Simulation summary

Cu<sub>6</sub>NiZn<sub>12</sub> (No. 148) by r2SCAN → cell volume per atom 13.0 Å³/atom
Br<sub>6</sub>Cs<sub>2</sub>FeLi (No. 225) by r2SCAN+U+rVV10 → cell volume per atom 29.9 Å³/atom
Mn2NiSi (I4/mmm) by LDA → cell volume per atom 10.5 Å³/atom
TaNiPd (P4/nmm) by OFR2 → cell volume per atom 14.2 Å³/atom
GeSi<sub>7</sub>Sn<sub>6</sub> (No. 44), under 8 GPa by GFN1-xTB (tight binding) → cell volume per atom 24.1 Å³/atom
CsLiSnF6 (P312) by PBEsol → cell volume per atom 18.3 Å³/atom
Si3(BO3)4 (I-43d) by HSE06 → cell volume per atom 14.2 Å³/atom
At<sub>3</sub>CaNa (No. 194), under 3 GPa by PBEsol → cell volume per atom 38.6 Å³/atom